Calculations on an O(I) center in Ra2B5O9I (space group Pnn2) (site 2a at 0 0 0.64) with r²SCAN with HSE06 band edges yield an E(0/−1) - E_VBM of 1.40 eV and an E_CBM - E(0/−1) of 3.95 eV.